DFT results

Selenium substituting for sulfur (next to 6 Hf) in hexagonal C1 Hf1 S1 Zr1 in P-6m2, hexagonal (1/8 substitution) was studied in r2SCAN+D3(BJ), where its density of states within about 0.4 eV of the Fermi level equals 0.208 states/eV per atom.